compound & space group & functional & remark & result \\
\hline
TeSMoO9 & Amm2 & GGA-PBE & - & conventional cell volume (24 atoms) 453.3 Å³ \\
Sn6Si3Ge & R3m & GGA-PBEsol & - & conventional cell volume (hexagonal axes) 863.5 Å³; number of atoms in the cell 30; volume per atom 28.78 Å³ \\
In5NP3As & Cm & PET-OMAD-S+D3(BJ) (machine-learned potential) & - & unit cell volume 458.2 Å³; number of atoms in the cell 20 \\
MgHg3S2Se2 & R-3m & SevenNet-l3i5 (machine-learned potential) & - & unit cell volume (hexagonal axes) 533.3 Å³; number of formula units Z 3 \\
TiTa3V2N6 & R32 & r²SCAN & - & unit cell volume (hexagonal axes) 351.7 Å³; number of formula units Z 3 \\
BaZnO2 & Cmcm & r²SCAN & - & unit cell volume 247.8 Å³; number of formula units Z 4 \\
AuSb2 & Fm-3m & GGA-PBE & - & unit cell volume 325.1 Å³; number of formula units Z 4 \\
As4S4 & C2/c & r2SCAN+D4 & - & unit cell volume (32 atoms) 813.1 Å³ \\
AlCoRuNi & Pmmm & HSE & doubtful & unit cell volume (Z = 1) 50.16 Å³; volume per atom 12.54 Å³ \\
Mg5Hg2Se7 & R3m & HSE & - & unit cell volume (hexagonal axes) 1142 Å³; number of formula units Z 3 \\
Cd2SeTe & P3m1 & PBE+D3 & - & cell volume V 126.6 Å³; number of formula units Z 1 \\
KAlO2 & P63/mmc & r2SCAN+D3(BJ)-ATM & - & volume of the conventional unit cell (Z = 2) 88.29 Å³ \\
rocksalt PbTe & - & r²SCAN & - & conventional cell volume 277.6 Å³; number of atoms in the cell 8 \\
Na2Sb(AsF6)F6 & P-3 & r²SCAN & - & volume of the conventional unit cell (16 atoms) 227.0 Å³ \\
Sn5Pb3S2Se2Te4 & P1 & MACE-MPA-0 (machine-learned potential) & - & unit cell volume (16 atoms) 495.5 Å³ \\
ZrFe4Si2 & P4_2/mnm & r2SCAN+rVV10 & - & volume of the unit cell 184.9 Å³; number of atoms in the cell 14 \\